crystal & space group & system & functional & remark & result \\
\hline
SrCa2Se3 & P-3m1 & F on Se's site, site 2d at 1/3 2/3 0.82, in the growth that favours it most & r2SCAN+rVV10 with HSE06 band edges & - & formation energy with Fermi level in mid gap -0.12 eV \\
BaAgP$_{3}$O$_{9}$ & P2$_{1}$2$_{1}$2$_{1}$, #19 & interstitial Ba ($\mathrm{Ba_{i}}$) & r2SCAN with HSE06 band edges & further charges may be stable & zero phonon line (hole capture at charge +1) 3.20 eV; relaxation energy (hole capture at charge +1) 1.16 eV; mean phonon energy (hole capture at charge +1) 53 meV; emission peak if radiative (hole capture at charge +1) 2.04 eV; emission width at 300 K (hole capture at charge +1) 0.66 eV \\